Calculated properties

In experiments on NbO2F (cubic, Pm-3m), the density is 4 g/cm³ (298 K). Within r2SCAN+D4, niobium dioxyfluoride (Amm2) is found to have a density of 3.88 g cm⁻³.
Within DFT-r2SCAN, LiNaTe (Pnma) is found to have a density of 3.56 g cm⁻³, an E_compound − E_competing phases of -15 meV per atom and a cohesive energy of 2.82 eV per atom.
Within r2SCAN+rVV10, vacancy-ordered double perovskite cesium hexabromopalladate(IV) is found to have a density of 4.80 g cm⁻³ and a cohesive energy of 2.85 eV per atom.
Cs2Hg3In (R-3m) was studied in DFT-r2SCAN, where its density equals 7.65 g cm⁻³, its E_compound − E_competing phases equals 75 meV per atom, its cohesive energy equals 1.08 eV per atom and its DOS at the Fermi level equals 0.59 per eV per atom.
Within DFT-r2SCAN, antiperovskite Mn3InN (Pm-3m) is found to have a density of 7.10 g cm⁻³, an E_compound − E_competing phases of -21 meV per atom, a cohesive energy of 3.71 eV per atom and a DOS at the Fermi level of 0.52 per eV per atom.
B2BeC2 (Pmmn) was studied in DFT-r2SCAN, where its density equals 2.33 g cm⁻³ and its cohesive energy equals 6.43 eV per atom.
Within DFT-r2SCAN, Ga2Ir2PtY (Cmmm) is found to have a density of 13.00 g cm⁻³, a cohesive energy of 5.77 eV per atom and a DOS at the Fermi level of 0.42 per eV per atom.
In experiments on EuGeKS4 (monoclinic), the density is 3.671 g/cm³ (167 K, calculated from X-ray cell). Within r2SCAN+rVV10, EuGeKS4 (P2_1) is found to have a density of 3.64 g cm⁻³, an E_compound − E_competing phases of 18 meV per atom, a cohesive energy of 4.13 eV per atom and a DOS at the Fermi level of 0.34 per eV per atom.
Within DFT-r2SCAN, aluminum antimonate (Pnc2) is found to have a density of 5.84 g cm⁻³, an E_compound − E_competing phases of 34 meV per atom and a cohesive energy of 5.20 eV per atom.
Within r2SCAN+rVV10, AgScTe2 (P3m1) is found to have a density of 5.89 g cm⁻³, an E_compound − E_competing phases of 48 meV per atom and a cohesive energy of 3.98 eV per atom.
Within DFT-r2SCAN, AlCrMnV (F-43m) is found to have a density of 5.86 g cm⁻³, an E_compound − E_competing phases of -20 meV per atom, a cohesive energy of 4.02 eV per atom and a DOS at the Fermi level of 0.10 per eV per atom.
Within DFT-r2SCAN, Tl8Tm (I4/mmm) is found to have a density of 11.71 g cm⁻³, an E_compound − E_competing phases of 79 meV per atom and a DOS at the Fermi level of 0.42 per eV per atom.
Ta3Mn8Al (P1) was studied in DFT-r2SCAN, where its density equals 10.16 g cm⁻³ and its cohesive energy equals 4.51 eV per atom.
scheelite zirconium germanate was studied in DFT-PBE, where its density equals 5.86 g cm⁻³, its E_compound − E_competing phases equals -8 meV per atom and its cohesive energy equals 6.25 eV per atom.
MnO4Sn (P2_1/c) was studied in r2SCAN+U, where its density equals 6.17 g cm⁻³.
Within DFT-r2SCAN, Cl2I4Rb2Sn (I4/mmm) is found to have a density of 4.03 g cm⁻³, an E_compound − E_competing phases of 18 meV per atom and a cohesive energy of 2.62 eV per atom.
Within DFT-PBEsol, Heusler GeLiNi2 (Fm-3m) is found to have a density of 7.461 g cm⁻³, a nearest-neighbor distance averaged over all atoms of 2.424 Å, a lattice constant a of 5.597 Å and a ⟨dNN⟩ (Ge site, 8-fold coordination) of 2.424 Å.
Within DFT-r2SCAN, As2LaRh2 (P4/nmm) is found to have a density of 8.81 g cm⁻³, an E_compound − E_competing phases of -17 meV per atom, a cohesive energy of 5.18 eV per atom and a DOS at the Fermi level of 0.52 per eV per atom.
Within r2SCAN+rVV10, LaOs (P6_3/mmc) is found to have a density of 10.23 g cm⁻³, an E_compound − E_competing phases of 122 meV per atom, a cohesive energy of 6.34 eV per atom and a DOS at the Fermi level of 0.89 per eV per atom.
Within DFT-PBE, Ca3NiO4 (Pm-3m) is found to have a density of 3.90 g cm⁻³, an E_compound − E_competing phases of 146 meV per atom and a cohesive energy of 5.15 eV per atom.
BiGaRh2 (P6_3/mmc) was studied in DFT-r2SCAN, where its density equals 11.53 g cm⁻³, its E_compound − E_competing phases equals 106 meV per atom, its cohesive energy equals 4.35 eV per atom and its DOS at the Fermi level equals 0.34 per eV per atom.
Experiment gives (Na2O)0.25(B2O3)0.75 (alloy, amorphous) a density of 2.266 g/cm³ (annealed glass, batch composition, Archimedes in kerosene). Within r2SCAN+rVV10, sodium triborate (C2/c) is found to have a density of 2.62 g cm⁻³, an E_compound − E_competing phases of 15 meV per atom and a cohesive energy of 6.38 eV per atom.
Experimentally, AlCTi2 (P63/mmc) has a density of 4.1 g/cm³ (211 MAX phase). Within DFT-r2SCAN, AlCTi2 MAX phase is found to have a density of 4.04 g cm⁻³, an E_compound − E_competing phases of -13 meV per atom, a cohesive energy of 5.94 eV per atom and a DOS at the Fermi level of 0.31 per eV per atom.
Within DFT-PBE, orthorhombic HoO3Rh is found to have a density of 9.10 g cm⁻³ and an E_compound − E_competing phases of -15 meV per atom.
AgBr4Rb (P2_1/c) was studied in r2SCAN+rVV10, where its density equals 4.42 g cm⁻³ and its cohesive energy equals 2.47 eV per atom.
Within DFT-r2SCAN, GaInSSe2 (Cc) is found to have a density of 4.67 g cm⁻³, an E_compound − E_competing phases of 24 meV per atom and a cohesive energy of 3.36 eV per atom.
GeLaPtRhSi (P4/nmm) was studied in DFT-r2SCAN, where its density equals 9.67 g cm⁻³, its E_compound − E_competing phases equals -16 meV per atom, its cohesive energy equals 5.83 eV per atom and its DOS at the Fermi level equals 0.36 per eV per atom.
In experiments on SnO2 (P42/mnm), the density is 6.95 g/cm³ (298 K) and the cohesive energy is 1381.1 kJ/mol (atomisation enthalpy at 298 K). Within r2SCAN+rVV10, rutile tin dioxide is found to have a density of 6.95 g cm⁻³, an E_compound − E_competing phases of -548 meV per atom and a cohesive energy of 5.01 eV per atom.
strontium niobium oxynitride (Ima2) was studied in r2SCAN+rVV10, where its density equals 5.65 g cm⁻³, its E_compound − E_competing phases equals -38 meV per atom and its cohesive energy equals 6.46 eV per atom.
As measured, BiPO4 (P21/m) has a density of 6.323 g/cm³. bismuth phosphate (P2_1/m) was studied in r2SCAN+rVV10, where its density equals 6.34 g cm⁻³, its E_compound − E_competing phases equals 10 meV per atom and its cohesive energy equals 5.06 eV per atom.
As measured, SrCd2Ge2 (I4/mmm) has a density of 6.28 g/cm³ (ThCr2Si2 type, X-ray density, X-ray diffraction). SrCd2Ge2 (I4/mmm) was studied in DFT-PBE, where its density equals 6.15 g cm⁻³, its E_compound − E_competing phases equals -2 meV per atom, its cohesive energy equals 2.43 eV per atom and its DOS at the Fermi level equals 0.43 per eV per atom.
In the lab, PtO (P42/mmc) shows a density of 14.1 g/cm³. tetragonal platinum(II) oxide was studied in DFT-r2SCAN, where its density equals 13.61 g cm⁻³, its E_compound − E_competing phases equals 106 meV per atom and its cohesive energy equals 4.66 eV per atom.